DFT results

When CeIn3 (Pm-3m) is measured, the formation enthalpy is -47.88 kcal/mol (AuCu3 type, 298 K, DTA). When CeIn3 (space group Pm-3m) is calculated with DFT-LDA, the E<sub>f</sub> is -0.4 eV per atom. We ran r2SCAN+rVV10 on C<sub>7</sub>H<sub>6</sub>N<sub>4</sub>NiS<sub>2</sub> (space group P2<sub>1</sub>/c, no. 14) and found that its m*<sub>DOS</sub>,h is 5.4 m0, its effective density of states for holes at room temperature is 3.1e+20 per cm³ and its energy separation to the next valence band of the same spin is 0.04 eV.